Calculated properties

With r²SCAN+rVV10, harmonic, at constant volume, we obtain for tetragonal cadmium beryllium telluride CdBe$_{4}$Te$_{5}$ (I$\bar{4}$m2) a harmonic phonon specific heat C$_{ph}$ at 298 K using the r2SCAN functional of 215 J/(mol K).